{"formula": "CeNiPb", "sg": "#194", "xc": "PET-OMat-S (machine-learned potential)", "cell volume V [Å³]": 136.5, "number of formula units Z": 2, "volume per atom [Å³]": 22.75}
{"formula": "In12Se3S", "sg": "R-3m", "xc": "PBEsol", "cell volume (hexagonal axes) [Å³]": 1226, "number of formula units Z": 3, "volume per atom [Å³]": 25.54}
{"formula": "AlPGeS", "sg": "#156", "xc": "vdW-DF3-opt1", "cell volume V (Z = 1) [Å³]": 87.15}
{"formula": "ordered Sc0.5In0.5N", "sg": "#156", "xc": "PET-OMat-S (machine-learned potential)", "cell volume V [Å³]": 61.14, "number of atoms in the cell": 4}
{"formula": "Pt3PdSi2", "sg": "Amm2", "xc": "MACE-MPA-0 (machine-learned potential)", "conventional cell volume [Å³]": 533.5, "number of atoms in the cell": 36}
{"formula": "CaMgOS", "sg": "P63mc", "xc": "r2SCAN", "cell volume [Å³]": 145.4, "number of formula units Z": 2, "volume per atom [Å³]": 18.17}
{"formula": "LaSe2", "sg": "#71", "xc": "MACE-MPA-0 (machine-learned potential)", "cell volume V [Å³]": 355.3, "number of formula units Z": 4, "volume per atom [Å³]": 29.61}
{"formula": "C3HB2N2", "sg": "#164", "xc": "r2SCAN+rVV10", "unit cell volume (Z = 2) [Å³]": 118.9}